First-principles data

intermetallic CaPd3Bi2 (No. 12)
functional: r2SCAN
computed band gap with spin-orbit coupling: 0.00 eV

RbLiMg(BH4)4 (No. 41)
functional: r2SCAN
hole mass (along a): 4.2 m_e
hole mass (along b): 6.2 m_e
hole mass (along c): 9.4 m_e

Bi4CoFe3O12 (bismuth cobalt iron oxide) (No. 1)
functional: r2SCAN+U
effective density of valence states at 300 K: 2.4e+20 per cm³
distance to the next valence band of its spin: 0.06 eV
distance to the valence top of the other spin: 0.07 eV

intermetallic Nb14WMo (No. 65)
functional: r2SCAN
states at the Fermi level per eV per atom of its element (Nb 4d): 1.07
states at the Fermi level per eV per atom of its element (W 5d): 0.81
states at the Fermi level per eV per atom of its element (Mo 4d): 0.79

BaAuSiGe2 (No. 107)
functional: HSE06
volume: 21.7 Å³/atom

CoInTiS3 (P21/m), (001) surface, ending in S over TiS
functional: r2SCAN
outer atoms move out from slab middle (S): 0.18 Å

FrFe2Se3 (francium iron selenide) (No. 63)
functional: r2SCAN+rVV10
energy above hull: 0.0 meV/atom
density: 5.59 g/cm³
formation energy with spin-orbit coupling: -0.800 eV/atom

Ba2MgPd4In3 (P-4m2)
functional: r2SCAN
states at the Fermi level: 0.55 per eV per atom

Li6Ni3Fe5CrO15 (C2/c)
functional: r2SCAN+U
energy of formation: -1.86 eV/atom

Ca2Bi2O2S3 (C2/m), at 300 K
functional: r2SCAN
median free path (heat carriers): 17 nm
median speed (heat carriers): 2.1 km/s
median lifetime (heat carriers): 8.0 ps

Zn2ScAsO6 (C2/c)
functional: r2SCAN
gap slope with pressure: 38.0 meV/GPa
computed gap slope with log volume: -6.08 eV
computed least direct gap slope with log volume: -6.19 eV
hydrostatic bulk modulus: 160 GPa

ScHf2Pd3 (Imma)
functional: r2SCAN
states at the Fermi level per eV per atom of its element (Sc 3d): 1.12
states at the Fermi level per eV per atom of its element (Hf 5d): 1.01
states at the Fermi level per eV per atom of its element (Pd 4d): 0.23

Ba3YRhO6 (barium yttrium rhodium oxide) (No. 167)
functional: r2SCAN
mean Bader charge (Ba): 1.53 e
mean Bader charge (Y): 2.11 e
mean Bader charge (Rh): 1.19 e
mean Bader charge (O): -1.31 e

Cd2SnGeP4 (No. 82), (100) face
functional: the study of adsorption in HSE06+D4 (starting from r2SCAN+rVV10's structures)
adsorption energy of CO by HSE06+D4: -0.70 eV

CuZn2AlTe4 (copper zinc aluminum telluride) (No. 121)
functional: r2SCAN+rVV10
density: 5.51 g/cm³
energy above competing phases: 0 meV/atom
cohesive energy: 3.12 eV/atom

BaCoTeO5 (C2/c)
functional: r2SCAN+U
sizes of spin moments (with spin-orbit coupling, Co): 2.50 μB

Fe5Ga2Ge (iron gallium germanide) (No. 139)
functional: PBEsol+DMFT
largest lasting moment of a d shell in the paramagnet: 2.293 μB
largest instantaneous moment of a d shell: 2.578 μB

Sr2YPdO6 (strontium yttrium palladium oxide) (No. 225)
functional: HSE06
sizes of the largest moments within atomic spheres (Pd): 0.32 μB
sizes of the largest moments within atomic spheres (O): 0.10 μB

intermetallic Pd2AgSn8 (No. 12)
functional: r2SCAN
reflectance (450 nm): 69 %
reflectance (550 nm): 70 %
reflectance (633 nm): 72 %
reflectance (650 nm): 72 %

V2Mo4Co4Si3 (vanadium molybdenum cobalt silicide) (No. 12)
functional: the learned potential PET-OMATPES, at its own relaxed structure and not DFT's
volume in a learned potential, at its own relaxed structure: 12.31 Å³ per atom
formation energy in a learned potential, at its own relaxed structures: -0.366 eV per atom
energy above rivals in a learned potential, at its own relaxed structures: 30 meV per atom

TmBi2O4Cl (No. 123), at 300 kelvin
functional: r2SCAN
median free path (heat carriers): 25 nm
median speed (heat carriers): 2.2 km/s
median lifetime (heat carriers): 11 ps

intermetallic LaRuCuGa2 (No. 129)
functional: r2SCAN
width of hyperbolic range: 0.00 eV
mean interband ε2 from 800 to 2500 nm: 41

ZnRuP2O7 (P21/c)
functional: r2SCAN+rVV10
net moment: 0.00 μB/atom

Bi3AuO6 (bismuth gold oxide) (No. 10)
functional: r2SCAN shifted to the HSE06 gap
refractive index at long wavelengths: 2.43
electronic permittivity: 5.93
refractive index at 589 nm: 2.57
birefringence at long wavelengths: 0.170
birefringence at 589 nm: 0.202
onset of direct absorption at 1 per μm: 2.69 eV